DFT results

According to r2SCAN with HSE06 band edges, a N dopant on an O site (N_O) in β-BeO has a 0–0 transition energy for electron capture starting from charge state 0 of 6.08 eV, a structural relaxation energy after a defect of charge 0 captures an electron of 1.37 eV, an average vibrational quantum for electron capture by a centre of charge 0 of 111 meV, a lower limit of the Huang-Rhys parameter for electron capture at q = 0 of 12.4 and a luminescence band maximum for radiative capture of an electron by the defect with charge 0 of 4.70 eV.

According to r2SCAN with HSE06 band edges, Mo on Y's site in Y2Mo3O12 in P-421m has a 0–0 transition energy for electron capture starting from charge state +2 of 3.03 eV, a structural relaxation energy after a defect of charge +2 captures an electron of 0.66 eV, an average vibrational quantum for electron capture by a centre of charge +2 of 96 meV, a lower limit of the Huang-Rhys parameter for electron capture at q = +2 of 6.9, a classical energy barrier to non-radiative electron capture by the defect in charge state +2 of 2.10 eV and a luminescence band maximum for radiative capture of an electron by the defect with charge +2 of 2.37 eV.